Calculated properties

AgBS2 (I-42d); r²SCAN; total magnetic moment 0.00 μB/formula unit
A-type Gd2O3; TASK (remark: other calculations of this phase find no net moment); net moment 14.0 μB/formula unit
Mg2Zr2S5 (P-3m1); PBE; total spin moment per formula unit 0.00 μB
MgFe2O4 (Cmcm); r2SCAN+U; magnetic moment 0.00 μB/formula unit
PdSbAs (P2_13); r2SCAN+rVV10; total magnetic moment 0.00 μB per formula unit
BaNiF4 (Cmc2_1); r²SCAN; net magnetic moment 0.00 μB per formula unit
TiVO3 (R3c); r2SCAN+U; net magnetic moment 0.00 μB per formula unit
CsB2C4N (C2/c); r2SCAN+rVV10; magnetic moment 0.00 μB/formula unit
IrPdCo2Si2 (P4mm); PBEsol (remark: another spin order may be lower); net moment 0.78 μB/formula unit
Ba2Bi2OSe4 (P2_1/m); r2SCAN+rVV10; net magnetic moment 0.00 μB per formula unit
Rb2CuRhBr6 (I4/m); HSEsol; net moment per formula unit 0.00 μB
Tl2CrTiCl6 (P1); r²SCAN; magnetic moment per formula unit 6.0 μB
ScTi2ZnN (P4/mmm); r²SCAN; magnetic moment 0.00 μB per formula unit
Zr2TaN3 (I4/mmm); r²SCAN; net magnetic moment per f.u. 0.00 Bohr magnetons
CaReB4 (Cmmm); r²SCAN; net magnetic moment 0.00 μB/formula unit
Y8IrPd2 (C2/m); r²SCAN; magnetic moment 0.49 μB per formula unit